First-principles data

Within SevenNet-0 (machine-learned potential), HfTi2IrAu2Al3 (Amm2) is found to have a unit-cell volume of 314.1 Å³ and a number of atoms in the cell of 18.

Within r2SCAN+rVV10, Cs2LiAgCl4 (P4mm) is found to have a unit-cell volume (Z = 1) of 233.8 Å³.

La2Cu2Sn3 (Cmcm) was studied in r²SCAN, where its unit-cell volume equals 681.2 Å³ and its number of formula units Z equals 4.

Within r2SCAN+SOC, Y2ZnGa3Al4 (P-4m2) is found to have a unit-cell volume (Z = 1) of 188.6 Å³.

B3N2P (I-4m2) was studied in r2SCAN+D3(BJ)-ATM, where its unit-cell volume equals 91.41 Å³ and its number of formula units Z equals 2.

Within r²SCAN, AgGa2ZrO6 (P21/m) is found to have a unit-cell volume (Z = 2) of 236.8 Å³.

Within r²SCAN, TaMnAu6 (C2/m) is found to have a unit-cell volume of 274.3 Å³ and a number of atoms in the cell of 16.

Within PBEsol, SnSe2 (I-42d) is found to have a unit-cell volume (Z = 4) of 361.6 Å³.